Computed values

crystal	symmetry	functional	remark	magnetic moment per formula unit [μB]
BaTh2S5	P21/c, #14	r2SCAN+rVV10	-	0.00
TiAgAuGa	P4/nmm, #129	PBEsol+SOC	another spin order may be lower	0.9
Na2CaV2O7	I4/mmm	DFT (r2SCAN)	-	0.00
K2Ag2GeS4	Fddd	DFT (r2SCAN)	-	0.00
Ac2PdPt	Amm2, #38	DFT (r2SCAN)	-	0.00
FePdSb	P4/nmm	DFT (PBEsol)	-	2.36
Sn2Sb2Se5	P-3m1, #164	DFT (r2SCAN)	-	0.00
SiP2H2	Fdd2, #43	DFT (r2SCAN)	-	0.00
Fe8Ir	I4/mmm	DFT (r2SCAN)	-	22.53
Cs2NaCr3F12	R-3m, #166	DFT (r2SCAN)	another spin order may be lower	9.0
Fe5Pd	P4/mmm, #123	DFT (r2SCAN)	the magnetic order is undecided	13.76
Tb2AlC2H	R-3m, #166	DFT (r2SCAN)	4f moments left out	0.00
BiPd2Te3	P-3m1, #164	r2SCAN+rVV10	-	0.00
MnRhPtIn	F-43m, #216	r2SCAN-L	another spin order may be lower	4.85
Mn5FeGe3	P63/mcm, #193	DFT (r2SCAN)	the magnetic order is undecided	0.00
NbCo2Rh5	P4/mmm, #123	DFT (r2SCAN)	the magnetic order is undecided	5.89
CrXeF6	P21/c, #14	r2SCAN+U+rVV10	-	0.00
BaSiO3	P-1, #2	DFT (r2SCAN)	-	0.00
L12 YPt3	Pm-3m	DFT (PBE)	-	0.00
BeP2O6	C2/m, #12	r2SCAN+rVV10	-	0.00
CaCu3Zn2	P6/mmm, #191	DFT (r2SCAN)	-	0.00
V6CrHg2	I4/mmm, #139	DFT (r2SCAN)	-	0.17
YWB4	Pbam, #55	DFT (r2SCAN)	-	0.00
YAcS3	Pnma	DFT (r2SCAN)	-	0.00